hybrid DFT (HSE06) predicts that cubic YOH (space group No. 216) has a unit cell volume of 145.9 Å³, a number of formula units Z of 4 and a volume per atom of 12.16 Å³.
hybrid DFT (HSE06) gives CaAl2Se4 (space group I422) a unit cell volume (Z = 2) of 354.6 Å³ and a volume per atom of 25.33 Å³.